zinc blende ZnTe was studied in PET-OMAD-S (machine-learned potential), where its total energy with respect to the P63mc structure (form 1) equals -1.38 meV per atom.